At the r2SCAN+rVV10 level, Cs2Hg6S7 (P42nm) shows a magnetic moment per formula unit of 0.00 μB. At the r2SCAN meta-GGA level, KNa11Al4F24 (R3) shows a net magnetic moment of 0.00 μB/formula unit. At the r2SCAN meta-GGA level, Co3Ru5 (Im-3m) (remark: doubtful; another spin order may be lower) shows a total spin moment per formula unit of 14.44 μB. According to r2SCAN meta-GGA, CaMnN2 (Pnma) has a net moment per formula unit of 0.00 μB. At the r2SCAN meta-GGA level, Ir4Ni8O32PdPt3 (P2) shows a total magnetic moment of 3.99 μB/formula unit. According to r2SCAN meta-GGA, AgCO3 (C2/c) has a total spin moment of 0.00 μB/formula unit. According to r2SCAN meta-GGA, Co3Si5Tm2 (C2/c) (remark: 4f moments left out; the magnetic order is undecided) has a net moment of 0.63 μB/formula unit. According to HSE06 hybrid DFT, dwornikite (H2NiO5S) (remark: other calculations of this phase find no net moment) has a total spin moment of 2.00 μB/formula unit. At the r2SCAN+U level, barium cobalt orthosilicate (BaCoSiO4) (Cc) shows a net moment per formula unit of 0.00 μB. At the r2SCAN meta-GGA level, Li2Pd (I4/mmm) shows a total magnetic moment of 0.00 μB per formula unit. According to HSEsol, CuNi5Zn2 (I4/mmm) (remark: another spin order may be lower) has a net magnetic moment per f.u. of 2.15 μB. At the r2SCAN meta-GGA level, LiZrSe2 (Fd-3m) shows a magnetic moment per formula unit of 0.00 μB. According to HSE06 hybrid DFT, Cr3NbV2N6 (P3m1) (remark: doubtful; another spin order may be lower) has a magnetic moment of 5.00 μB/formula unit. According to DFT (PBEsol), AsBiO3 (P41) has a magnetic moment of 0.00 μB/formula unit. At the r2SCAN meta-GGA level, Al3TaTi4 (I4/mcm) shows a net magnetic moment of 0.00 μB/formula unit. At the r2SCAN+U level, Ce2NpO6 (P-3m1) shows a net magnetic moment of 3.00 μB/formula unit. At the r2SCAN+rVV10 level, AlCl2N3 (C2/m) shows a net magnetic moment per f.u. of 0.00 μB. At the PBEsol+SOC level, Cu3O4Sr (P4/mmm) (remark: other calculations of this phase find no net moment) shows a magnetic moment of 0.62 μB/formula unit. At the r2SCAN meta-GGA level, In3Ti2N5 (P1) shows a total magnetic moment of 0.00 μB/formula unit. At the HSEsol level, strontium trisulfide (SrS3) (Aea2) shows a magnetic moment of 0.00 μB/formula unit. According to r2SCAN meta-GGA, SiTeY2 (R-3m) has a magnetic moment of 0.00 μB per formula unit. At the N12 level, Co6MnMo (P-6m2) (remark: another spin order may be lower) shows a total spin moment of 4.17 μB per formula unit. According to DFT-LDA, AsKMn (P4/nmm) (remark: not the ground state) has a total spin moment of 1.73 μB/formula unit. At the DFT (PBE) level, Ga2Pd2Sm (I4/mmm) (remark: other calculations of this phase find no net moment) shows a total magnetic moment per formula unit of 6.00 μB. According to r2SCAN meta-GGA, AlCoNi6 (Fm-3m) has a net magnetic moment of 5.32 μB/formula unit. According to HSE06 hybrid DFT, AgBi2O10TaTe2 (P-1) has a total moment μ_tot of 0.00 μB per formula unit. According to PW91, TiCo2Al (P4/mmm) (remark: another spin order may be lower) has a total spin moment of 0.89 μB per formula unit. According to DFT (PBEsol), Al2CuDyZn (I4mm) (remark: 4f moments left out) has a magnetic moment of 0.00 μB/formula unit. According to HISS, FeNi4Pt (P2/m) (remark: another spin order may be lower) has a total magnetic moment per formula unit of 7.48 μB. According to r2SCAN meta-GGA, Al3InN4 (P-43m) has a magnetic moment per formula unit of 0.00 μB. According to r2SCAN+D3, LiCl·6H2O (P-1) has a net magnetic moment of 0.00 μB/formula unit. At the r2SCAN+rVV10 level, BaTh4Co4 (Pmmn) shows a net magnetic moment of 0.00 μB/formula unit.